First-principles data

Formula	Symmetry	Functional	Result
Cs5InSn3	P21/m	DFT-r2SCAN	volume of the conventional unit cell (18 atoms) 923.6 Å³; volume per atom 51.31 Å³
Ag5PS4ICl	Pm	PET-MAD-S 1.6 (machine-learned potential)	volume of the conventional unit cell 273.3 Å³; number of formula units Z 1; volume per atom 22.78 Å³
GaAlAs2	R3m	revTPSS	volume of the conventional unit cell (hexagonal axes) 549.3 Å³; number of formula units Z 6
MgZnO2	Pmmn	DFT-PBE	volume of the conventional unit cell 158.4 Å³; number of atoms in the cell 16